{"formula": "tetragonal Zn2GeS4", "sg": "#121", "xc": "HSE06 with spin-orbit coupling where it matters, averaged at 300 K, over all directions", "average hole effective mass (HSE06) [m_e]": 1.12}
{"formula": "rhombohedral GeSe", "xc": "HSE06 with spin-orbit coupling where it matters, averaged at 300 K", "average hole effective mass (HSE06) [m_e]": 0.27}
{"formula": "cubic CoSbSe", "sg": "#198", "case": "carriers: both", "xc": "HSE06 with spin-orbit coupling where it matters, averaged at 300 K, over all directions", "average hole effective mass (HSE06) [m_e]": 0.36}
{"formula": "rhombohedral BaSn2(OH)6", "sg": "#148", "xc": "HSE06 with spin-orbit coupling where it matters, averaged at 300 K, over all directions", "average hole effective mass (HSE06) [m_e]": 1.06}